With DFT (PBE), we obtain for B6 Li1 V2 (P6/mmm) a cell volume V of 74.61 Å³, a number of formula units Z of 1 and a volume per atom of 8.290 Å³.